According to hybrid DFT (HSE06), the (010) surface of bridgmanite (MgSiO3) [Pnma] (ending in O over Si, from the bulk band edges) has a conduction band minimum below the vacuum level of 0.86 eV.